Computed values

PbMgPrLa in F4̄3m was studied in r²SCAN, where its states at Fermi level with spin-orbit coupling equals 0.65 per eV per atom.
Within r²SCAN, AuSc₆Sb₂ in P6̄2m is found to have a states at Fermi level with spin-orbit coupling of 0.65 per eV per atom.